DFT results

We ran r2SCAN+rVV10 on amorphous Si58Mg42 oxynitride with 26% N (remark: a learned potential made the glass) and found that its material density is 2.810 g/cc, its Young's modulus (Y) is 122.937 GPa, its average coordination number of the cations is 4.325, its average bond length d<sub>avg</sub> is 1.852 Å and its formation energy per atom (E<sub>form</sub>) is -2.452 eV atom⁻¹.

We ran r2SCAN+rVV10 on glassy 61.2SiO<sub>2</sub>–9.3Al<sub>2</sub>O<sub>3</sub>–17.5GeO<sub>2</sub>–12ZrO<sub>2</sub> (mol%) (remark: a learned potential made the glass) and found that its material density is 3.03 g/cc.

When K<sub>7</sub>PbBi<sub>2</sub>B<sub>15</sub>O<sub>30</sub> [R32] is calculated with DFT-r2SCAN, the D<sub>calc</sub> is 3.24 g/cc.

We ran r2SCAN+D3(BJ) on TiSn<sub>2</sub>S<sub>4</sub>Se<sub>2</sub> [P-3m1] and found that its D<sub>calc</sub> is 4.621 g/cc, its mean NN distance is 2.558 Å, its lattice parameter a is 3.643 Å, its c-axis lattice parameter is 17.87 Å and its Ti-site bond length averaged over the 6 nearest neighbours is 2.475 Å.

We ran r2SCAN+rVV10 on In<sub>2</sub>MoO<sub>6</sub> [Pbcn] and found that its D<sub>calc</sub> is 6.50 g/cc and its cohesive energy E<sub>c</sub> is 5.13 eV atom⁻¹.

When CsMgWN<sub>3</sub> [C222<sub>1</sub>] is calculated with DFT-r2SCAN, the D<sub>calc</sub> is 4.62 g/cc, the formation energy with respect to competing phases is 421 meV atom⁻¹ and the cohesive energy E<sub>c</sub> is 4.55 eV atom⁻¹.

We ran DFT-r2SCAN on Mg3Al5 [P-3m1] (no spin) and found that its D<sub>calc</sub> is 2.37 g/cc, its cohesive energy E<sub>c</sub> is 2.85 eV atom⁻¹ and its density of states at the Fermi level is 0.367 per eV per atom.

When Ti3Nb2Mn5 [Cmcm] is calculated with DFT-r2SCAN, the D<sub>calc</sub> is 6.71 g/cc, the cohesive energy E<sub>c</sub> is 4.39 eV atom⁻¹ and the density of states at the Fermi level is 0.72 per eV per atom.

When Mo<sub>2</sub>Pt [P2<sub>1</sub>/m] is calculated with DFT-r2SCAN, the D<sub>calc</sub> is 13.89 g/cc, the formation energy with respect to competing phases is 85 meV atom⁻¹, the cohesive energy E<sub>c</sub> is 5.79 eV atom⁻¹ and the density of states at the Fermi level is 0.60 per eV per atom.

We ran a learned potential on amorphous As33Ge13Te54 and found that its mass density ρ<sub>m</sub> is 5.220 g/cc, its number density is 30.500 atoms/nm³ and its mean coordination number ⟨r⟩ is 2.685.

When CsZr<sub>9</sub>Bi<sub>6</sub>N<sub>6</sub> [P31m] is calculated with DFT-r2SCAN, the D<sub>calc</sub> is 7.79 g/cc, the formation energy with respect to competing phases is 63 meV atom⁻¹, the cohesive energy E<sub>c</sub> is 5.48 eV atom⁻¹ and the density of states at the Fermi level is 0.34 per eV per atom.

We ran DFT-r2SCAN on Sc3CoRu2 [Cmmm] and found that its D<sub>calc</sub> is 6.81 g/cc, its formation energy with respect to competing phases is 10 meV atom⁻¹, its cohesive energy E<sub>c</sub> is 5.38 eV atom⁻¹ and its density of states at the Fermi level is 0.49 per eV per atom.